Task: estimate the r²SCAN+rVV10 with HSE06 band edges result for I41/amd YSi2(001) on P4/nmm CaHI(001) (remark: this method failed a lab check: a barrier's change between two metals on one substrate).
Answer: n-SBH 1.37 eV and p-SBH 2.54 eV

Task: estimate the r²SCAN+rVV10 with HSE06 band edges result for bcc Ra (100) on a X₁-La₂SiO₅ (100) substrate (remark: this method failed a lab check: a barrier's change between two metals on one substrate).
Answer: n-SBH 1.26 eV and p-SBH 4.99 eV